Simulation summary

Crystal  Symmetry  Functional  net spin moment [μ_B/atom]
MoRuP  P-62m  DFT (r2SCAN)  0.09